Computed values

Formula	Space group	System	Functional	Remark	Result
Hf2Zn2Ga	#65	-	r2SCAN	-	elastic tensor component C44 60.9 GPa; elastic tensor component C55 91.0 GPa; elastic tensor component C66 90.1 GPa
CrRh4Pt4	#139	-	r2SCAN	-	Rh–Rh nearest-neighbor distance 2.65 Å; first-neighbor distance r(Cr–Pt) 2.66 Å
Ti5Ge3 contact to c-BN(001)	-	-	r2SCAN	-	interface energy E_int 2.84 J/m²
InAlPAs	#25	uniaxial [001] strain of +3%	WC+SOC	-	computed band-gap energy 0.83 eV
NiSi(010)/Si(001) interface with S substituted for Si	-	incorporated dose: 1.69x10^14 at/cm2	r2SCAN	a nearly equal site gives another shift; an idealized interface; this method failed its lab check	E(impurity at interface) − E(impurity in bulk Si) -1.55 eV; energy to transfer the dopant from the NiSi interior to the interface -1.20 eV; partitioning energy (bulk NiSi minus bulk Si) -0.35 eV; ΔSBH for electrons (doped − undoped) -0.23 eV
Ti2RhAu	#139	-	r2SCAN	-	ΔEf -0.58 eV atom⁻¹
Na2SrMg(PO4)2	C2/c	holes	r2SCAN+SOC	The holes are so heavy that they may hop rather than move in bands, which the calculation assumes	thermopower at 900 K for a doping level of 1e+18 cm⁻³ 868 μV K⁻¹; thermopower at 900 K for a doping level of 1e+19 cm⁻³ 669 μV K⁻¹; thermopower at 900 K for a doping level of 1e+20 cm⁻³ 471 μV K⁻¹; thermopower at 900 K for a doping level of 1e+21 cm⁻³ 274 μV K⁻¹
magnesium selenide (MgSe)	#136	-	LDA	without LO-TO splitting	highest-frequency Γ mode without LO–TO splitting 317 1/cm
Rb3Ac2UTe6	#12	-	r2SCAN+rVV10	-	mean Bader atomic volume of rubidium 30.4 Å³; mean Bader atomic volume of actinium 27.8 Å³; mean Bader atomic volume of uranium 25.3 Å³; mean Bader atomic volume of tellurium 54.8 Å³
CrCo	#123	-	r2SCAN	-	volumetric mass density 7.76 g/cm^3
Li2CuAs	#194	-	HSE06+SOC	-	ratio of a-axis electrical conductivity to relaxation time at 300 K without doping 49 ×10¹⁸ per Ω m s; ratio of a-axis electrical conductivity to relaxation time at 600 K without doping 54 ×10¹⁸ per Ω m s; ratio of a-axis electrical conductivity to relaxation time at 900 K without doping 61 ×10¹⁸ per Ω m s; conductivity-to-relaxation-time ratio (undoped, c direction, 300 K) 24 ×10¹⁸ per Ω m s; conductivity-to-relaxation-time ratio (undoped, c direction, 600 K) 25 ×10¹⁸ per Ω m s; conductivity-to-relaxation-time ratio (undoped, c direction, 900 K) 28 ×10¹⁸ per Ω m s
rhombohedral germanium telluride (11-20) covered by strontium oxide (100)	-	-	r2SCAN+rVV10	-	work per unit area to separate the interface into two free surfaces 0.37 J/m²; minimum distance across the interface d_min 3.47 Å; dipole potential step across the interface -0.64 eV